Simulation summary

GaAl2PAs2 [Cm] | PET-OMAD-S (machine-learned potential) | lowest q = 0 optical phonon frequency ν_opt (minus sign if imaginary): 78.63 cm-1 | α_V/3 (300 K): 3.673 ×10⁻⁶ K⁻¹ | macroscopic Grüneisen parameter at 300 K: 0.470 | constant-pressure heat capacity (Cp) at 300 K: 132.78 J/(mol K) | S at 298.15 K: 169.92 J/(mol K)
CsYO2 [P63/mmc], temperature: 300 | self-consistent phonons (a learned potential corrected by r2SCAN, on DFT's structure as the potential relaxed it when warm) | S_vib (300 K, SCPH, r2SCAN-corrected MLIP): 112.8 J/(mol K) | minimum T with no imaginary phonon modes (SCPH + r²SCAN-corrected MLIP): 0.0 K
YScTe3 [Fddd], temperature: 300 | PET-OMat, anharmonic (SCPH), at 300 K, on a structure that the potential relaxed and DFT didn't | volume at 300 K from SCPH with a machine-learned potential: 33.61 Å^3/atom | lattice vibrational entropy at T = 300 K (SCPH, ML force field): 215.5 J/(mol K)
CsBaSF [P4/nmm] | r2SCAN, harmonic | r2SCAN ratio of the top to the bottom of the first phonon gap (1 if gapless): 1 | r2SCAN ZPE: 20.9 meV per atom | vibrational entropy S_vib at 298 K (r2SCAN): 178.8 J/(mol K)